DFT results

Crystal & Symmetry & Method & Remark & Total magnetic moment per formula unit [μB] \\
\hline
vuorelainenite (MnV2O4) & - & PBE & not the ground state & 8.85 \\
Ba2MgMoO6 & P-3m1 & r2SCAN & - & 0.00 \\
L21 MnRh2Al & - & vdW-DF2 & other calculations of this phase find no net moment & 4.11 \\
HfVTe4 & P2/m & r²SCAN+rVV10 & - & 1.51 \\
CsPuBr5 & P-1 & r²SCAN+rVV10 & - & 4.00 \\
RbScMnCl6 & P312 & HSE06 & another spin order may be lower & 5.00 \\
LaPd6Si3 & P6_3/m & r2SCAN & - & 0.00 \\
K4MnU3S12 & Im-3m & r²SCAN+rVV10 & - & 5.0 \\
Ca4Au5Cd3 & Pm & r2SCAN & - & 0.00 \\
HfNb4O8 & Cmce & HSE06 & - & 0.00 \\
Cr2Pt6B & Fm-3m & r2SCAN & - & 7.46 \\
HgMn2Zn2STe4 & P1 & B1WC & another spin order may be lower & 10.0 \\
SrCoC2O6 & C2/m & r2SCAN & - & 0.00 \\
LuVO3 & Imma & r²SCAN+rVV10 & another spin order may be lower & 2.0 \\
Cu2CdPbO4 & P4mm & PBEsol & - & 0.00 \\
Ag18TcOI4F16 & P2/m & r2SCAN & the magnetic order is undecided & 3.00 \\